DFT results

HSEsol predicts that LiCaMgSiN3 (space group C2/m, No. 12) has a total magnetic moment per formula unit of 0.00 μB.
r2SCAN+rVV10 predicts that SrMn2O4 (space group Ama2, No. 40) has a magnetic moment of 0.00 μB/formula unit.
DFT (r2SCAN) predicts that hexagonal delafossite CuScO2 has a magnetic moment of 0.00 μB/formula unit.
optB86b-vdW predicts that half-Heusler TmPtSb (remark: 4f moments left out) has a magnetic moment of 0.00 μB/formula unit.
DFT (r2SCAN) gives CeNiAl4 (space group Cmcm, No. 63) a net magnetisation of 0.00 μB per formula unit.
r2SCAN+U gives RaEu2NiO5 (space group Immm) a total magnetic moment of 0.00 μB/formula unit.
DFT-PBE gives Hf9Cr4P (space group P6_3/mmc, No. 194) a net magnetic moment of 0.00 μB per formula unit.
DFT (r2SCAN) predicts that MoIr7 (space group Fm-3m) has a magnetic moment of 0.00 μB per formula unit.
r2SCAN+rVV10 predicts that CsBrF2 (space group I4/mcm) has a net magnetisation of 0.00 μB per formula unit.
LDA (VWN) predicts that Ni8N (space group Fm-3m, No. 225) has a total spin moment of 2.13 μB per formula unit.
r2SCAN+U gives Cu6In5AlO12 (space group P-31m, No. 162) a magnetic moment of 0.00 μB/formula unit.
PW91 gives CaMnO3 (space group Pnma, No. 62) (remark: not the ground state) a magnetic moment of 3.0 μB/formula unit.
HSEsol gives β-NaFeO2-type MgSnN2 a net magnetic moment of 0.00 μB/formula unit.
DFT (r2SCAN) gives Rh2Hf3O9 (space group C2/c, No. 15) a net moment per formula unit of 0.00 μB.
DFT-PBE predicts that Ca2EuPt3P3 (space group P-62m, No. 189) has a net moment m per formula unit of 6.56 Bohr magnetons.
r2SCAN+rVV10 predicts that CaMgS2 (space group R-3m, No. 166) has a magnetic moment of 0.00 μB per formula unit.
DFT (r2SCAN) predicts that Fe4CoRh3 (space group Im-3m, No. 229) has a magnetic moment of 17.96 μB per formula unit.
DFT (r2SCAN) gives Ba5Pa3O12 (space group P2_1/c, No. 14) (remark: the magnetic order is undecided) a total spin moment per formula unit of 1.0 μB.
DFT (r2SCAN) gives CsAsO3 (space group Cmce, No. 64) a net moment m per formula unit of 0.00 Bohr magnetons.
DFT-PBE gives antifluorite K2O a total spin moment of 0.00 μB per formula unit.
DFT (r2SCAN) gives TmAgS2 (space group I4_1md, No. 109) (remark: 4f moments left out) a net moment of 0.00 μB/formula unit.
DFT (r2SCAN) gives RaCO3 (space group Pmmn, No. 59) a net magnetic moment of 0.00 μB/formula unit.
DFT (r2SCAN) predicts that RbTlBi2S4 (space group R-3m, No. 166) has a magnetic moment per formula unit of 0.00 μB.
AM05 predicts that CeCu2Si2 (space group I4/mmm, No. 139) has a magnetic moment of 0.00 μB/formula unit.
DFT (r2SCAN) predicts that brannerite-type MnV2O6 (remark: the magnetic order is undecided) has a total magnetic moment per formula unit of 0.00 μB.
r2SCAN+rVV10 predicts that NaMn2InTe4 (space group I-42m, No. 121) has a magnetic moment of 0.00 μB per formula unit.
OFR2 predicts that A15 Nb3Au has a net moment of 0.00 μB/formula unit.
r2SCAN+rVV10 gives θ-Al2O3 (space group C2/m) a total magnetic moment per formula unit of 0.00 μB.
LDA+U predicts that TiBi2FeO6 (space group C2/m, No. 12) (remark: doubtful; another spin order may be lower) has a total magnetic moment per formula unit of 4.49 μB.
DFT (r2SCAN) predicts that Mn4Ni4PtSn (space group R-3m, No. 166) has a magnetic moment of 0.00 μB per formula unit.
DFT (r2SCAN) predicts that Ti2Al4C5 (space group R-3m, No. 166) has a net magnetic moment of 0.00 μB per formula unit.
DFT (r2SCAN) predicts that Sr2NiNbO6 (space group Fm-3m, No. 225) (remark: the magnetic order is undecided) has a magnetic moment per formula unit of 0.00 μB.